First-principles data

PET-MAD-S 1.6 (machine-learned potential) run on AgCuIn₂Te₄ (space group I4̄) finished: unit cell volume = 514.1 Å³, number of atoms in the cell = 16, volume per atom = 32.13 Å³
PBEsol run on AlFe₂Se₂ (space group I4/mmm) finished: unit cell volume (Z = 2) = 170.8 Å³, volume per atom = 17.08 Å³
PBE run on MnO₆OsSr₂ (space group P4/mmm) finished: unit cell volume (Z = 1) = 122.3 Å³, volume per atom = 12.23 Å³
r2SCAN run on AuCHf₂ (space group P6₃/mmc) finished: unit cell volume (Z = 2) = 131.0 Å³, volume per atom = 16.38 Å³
OFR2 run on CHf₃N₃Zr (space group Pm3̄m) finished: unit cell volume = 94.03 Å³, number of atoms in the cell = 8
r2SCAN run on F₄La₂S (space group R3̄m) finished: unit cell volume (hexagonal axes) = 340.0 Å³, number of atoms in the cell = 21
HSE06+D3(BJ) run on Se (space group R3̄m) finished: unit cell volume (hexagonal axes) = 144.6 Å³, number of atoms in the cell = 6
r²SCAN+rVV10 run on CsO₄PbTa (space group P2₁/m) finished: unit cell volume = 289.7 Å³, number of formula units Z = 2